compound  symmetry  functional  result
SrSbO3  No. 12  LDA  unit cell volume 283.1 Å³; number of atoms in the cell 20; volume per atom 14.15 Å³
Pd7Cu  No. 225  GFN1-xTB (tight binding)  unit cell volume (32 atoms) 495.4 Å³
C24H22CoN8O4S2  No. 2  r2SCAN+rVV10  volume of the unit cell 619.1 Å³; number of atoms in the cell 61
Al5N3PAs  Imm2  PET-MAD-S 1.6 (machine-learned potential)  unit-cell volume (20 atoms) 282.2 Å³